First-principles data

When BHSe (C2/m) is calculated with r2SCAN+rVV10, the E above hull is 67 meV per atom, the cohesive energy Ec is 3.87 eV per atom and the ρ_calc is 3.42 g/cm³.

We ran DFT (r2SCAN) on RbSbF5 (P1) and found that its Bader volume averaged over Rb sites is 26.7 Å^3, its Bader volume averaged over Sb sites is 15.6 Å^3 and its Bader volume averaged over F sites is 16.5 Å^3.